Calculated properties

We ran r2SCAN on Ca2MgAl (space group P4/mmm) and found that its minimum calcium–aluminum bond distance d_min is 3.31 Å and its minimum calcium–magnesium bond distance d_min is 3.31 Å.
When the cesium manganese tin bromide Cs4Mn3SnBr12 (space group Im-3m) is calculated with r2SCAN+U+rVV10, the minimum manganese–bromine bond distance d_min is 2.61 Å, the minimum tin–bromine bond distance d_min is 2.87 Å and the minimum cesium–bromine bond distance d_min is 3.87 Å.
We ran r2SCAN on the hafnium sulfide Hf7S12 (space group P-1) and found that its minimum hafnium–sulfur bond distance d_min is 2.47 Å.
When the francium zinc sulfide Fr2ZnS2 (space group Ibam) is calculated with r2SCAN+rVV10, the minimum zinc–sulfur bond distance d_min is 2.39 Å and the minimum francium–sulfur bond distance d_min is 3.52 Å.
We ran r2SCAN on the lead cadmium oxide PbCd4O5 (space group I4/m) and found that its minimum cadmium–oxygen bond distance d_min is 2.26 Å and its minimum lead–oxygen bond distance d_min is 2.44 Å.
We ran r2SCAN on YTiS3 (space group Pnma) and found that its minimum titanium–sulfur bond distance d_min is 2.47 Å and its minimum yttrium–sulfur bond distance d_min is 2.73 Å.
We ran r2SCAN on the lanthanum yttrium palladium germanide LaYPd4Ge2 (space group P-6m2) and found that its minimum palladium–germanium bond distance d_min is 2.62 Å, its minimum yttrium–palladium bond distance d_min is 2.92 Å and its minimum lanthanum–palladium bond distance d_min is 3.09 Å.
We ran r2SCAN on the mercury palladium plutonium oxide Hg2PdPuO6 (space group C2/m) and found that its minimum plutonium–oxygen bond distance d_min is 1.89 Å, its minimum palladium–oxygen bond distance d_min is 1.99 Å and its minimum mercury–oxygen bond distance d_min is 2.18 Å.
When the cesium barium cobalt fluoride CsBaCoF6 (space group Imma) is calculated with r2SCAN+U, the minimum cobalt–fluorine bond distance d_min is 1.89 Å, the minimum barium–fluorine bond distance d_min is 2.51 Å and the minimum cesium–fluorine bond distance d_min is 2.90 Å.
When Ti5C4N (space group Immm) is calculated with r2SCAN, the minimum titanium–carbon bond distance d_min is 2.13 Å and the minimum titanium–nitrogen bond distance d_min is 2.15 Å.
We ran r2SCAN on YAg2Sb2 (space group Cmcm) and found that its minimum silver–antimony bond distance d_min is 2.87 Å, its Ag–Ag nearest-neighbor distance is 2.88 Å, its Sb–Sb nearest-neighbor distance is 3.04 Å and its minimum yttrium–antimony bond distance d_min is 3.18 Å.
When RbSr(CO3)F (space group P-6m2) is calculated with r2SCAN, the minimum carbon–oxygen bond distance d_min is 1.29 Å, the minimum strontium–fluorine bond distance d_min is 2.40 Å and the minimum rubidium–oxygen bond distance d_min is 2.98 Å.
When the lanthanum iridium sulfide La5IrS4 (space group I4/m) is calculated with r2SCAN+rVV10, the minimum lanthanum–iridium bond distance d_min is 2.86 Å and the minimum lanthanum–sulfur bond distance d_min is 2.93 Å.
When the nickel manganese chloride Ni2MnCl6 (space group C2/m) is calculated with r2SCAN+U+rVV10, the minimum nickel–chlorine bond distance d_min is 2.40 Å and the minimum manganese–chlorine bond distance d_min is 2.51 Å.
We ran r2SCAN+rVV10 on Cl2Cs2I2Sr (space group I4/mmm) and found that its minimum strontium–chlorine bond distance d_min is 2.81 Å, its minimum strontium–iodine bond distance d_min is 3.24 Å and its minimum cesium–chlorine bond distance d_min is 3.78 Å.
When Ca2PdIn8 intermetallic (space group P4/mmm) is calculated with r2SCAN, the minimum palladium–indium bond distance d_min is 2.80 Å, the In–In nearest-neighbor distance is 3.03 Å and the minimum calcium–indium bond distance d_min is 3.25 Å.
When Sm2Cr2Fe15 (space group R-3m) is calculated with r2SCAN, the Cr–Cr nearest-neighbor distance is 1.95 Å, the Fe–Fe nearest-neighbor distance is 2.45 Å and the minimum samarium–iron bond distance d_min is 3.02 Å.
We ran r2SCAN+rVV10 on the bismuth tin selenide Bi4SnSe7 (space group P-3m1) and found that its minimum bismuth–selenium bond distance d_min is 2.85 Å and its minimum tin–selenium bond distance d_min is 2.97 Å.
When Ce4ClS3 (space group Cmmm) is calculated with r2SCAN, the minimum cerium–sulfur bond distance d_min is 2.82 Å and the minimum cerium–chlorine bond distance d_min is 2.98 Å.
When Na3Tm2SbTe6 (space group C2/m) is calculated with r2SCAN+rVV10, the minimum thulium–tellurium bond distance d_min is 3.04 Å, the minimum antimony–tellurium bond distance d_min is 3.06 Å and the minimum sodium–tellurium bond distance d_min is 3.19 Å.
When CeO7P2 (space group P2_12_12_1) is calculated with r2SCAN, the minimum phosphorus–oxygen bond distance d_min is 1.52 Å and the minimum cerium–oxygen bond distance d_min is 2.22 Å.
We ran r2SCAN on the copper nickel cobalt sulfide CuNiCo4S8 (space group F-43m) and found that its minimum nickel–sulfur bond distance d_min is 2.19 Å, its minimum cobalt–sulfur bond distance d_min is 2.23 Å and its minimum copper–sulfur bond distance d_min is 2.23 Å.
When the lithium plutonium chloride Li2PuCl8 (space group C2/m) is calculated with r2SCAN+rVV10, the Cl–Cl nearest-neighbor distance is 2.02 Å, the minimum lithium–chlorine bond distance d_min is 2.33 Å and the minimum plutonium–chlorine bond distance d_min is 2.59 Å.
When the lutetium cobalt silicide Lu2Co3Si5 (space group C2/c) is calculated with r2SCAN, the minimum cobalt–silicon bond distance d_min is 2.22 Å and the minimum lutetium–silicon bond distance d_min is 2.81 Å.
We ran r2SCAN+rVV10 on LaY3Se4 (space group P63/mmc) and found that its minimum yttrium–selenium bond distance d_min is 2.86 Å and its minimum lanthanum–selenium bond distance d_min is 3.05 Å.
We ran r2SCAN+U on Na3Mn4F12 (space group Im-3) and found that its minimum manganese–fluorine bond distance d_min is 2.06 Å and its minimum sodium–fluorine bond distance d_min is 2.28 Å.
We ran r2SCAN on F2Gd2OSe (space group P6_3/m) and found that its minimum gadolinium–oxygen bond distance d_min is 2.28 Å, its minimum gadolinium–fluorine bond distance d_min is 2.39 Å and its minimum gadolinium–selenium bond distance d_min is 3.05 Å.
When the manganese palladium platinum oxide MnPdPtO6 (space group P-31c) is calculated with r2SCAN, the minimum manganese–oxygen bond distance d_min is 1.93 Å, the minimum palladium–oxygen bond distance d_min is 1.99 Å and the minimum platinum–oxygen bond distance d_min is 1.99 Å.
When Na2O6TeU (space group R3) is calculated with r2SCAN, the minimum tellurium–oxygen bond distance d_min is 1.99 Å, the minimum uranium–oxygen bond distance d_min is 2.00 Å and the minimum sodium–oxygen bond distance d_min is 2.31 Å.
We ran r2SCAN+U on the calcium nickel vanadium oxide Ca2NiVO6 (space group P2_1/m) and found that its minimum vanadium–oxygen bond distance d_min is 1.85 Å, its minimum nickel–oxygen bond distance d_min is 1.91 Å and its minimum calcium–oxygen bond distance d_min is 2.29 Å.
When Zr4MnRh3 intermetallic (space group P4/mmm) is calculated with r2SCAN, the minimum zirconium–rhodium bond distance d_min is 2.80 Å and the minimum zirconium–manganese bond distance d_min is 2.90 Å.
When calcium gluconate (space group C2) is calculated with r2SCAN+rVV10, the minimum hydrogen–oxygen bond distance d_min is 0.98 Å, the minimum hydrogen–carbon bond distance d_min is 1.09 Å, the minimum carbon–oxygen bond distance d_min is 1.26 Å and the minimum calcium–oxygen bond distance d_min is 2.39 Å.